With r2SCAN+U, we obtain for Fe23O32 (P-4m2) a magnetic moment of 0.9 Bohr magnetons per atom.
With HSE06, we obtain for Ba₆ZrO₈ (Fm-3m) a magnetic moment of 0.0 Bohr magnetons per atom.
Calculations on the (11-20) surface of Rb2NaMnH6 (P-3m1) (5.9 Å film) with PBEsol yield a magnetic moment of 0.2 Bohr magnetons per atom.
With r2SCAN, we obtain for Mn2Au3Al3 (P63/mcm) a magnetic moment of 1.0 Bohr magnetons per atom.